DFT results

1. Cs2Zn2STe2 (C2/m): PET-OMat-S (machine-learned potential) conventional cell volume (14 atoms) 496.6 Å³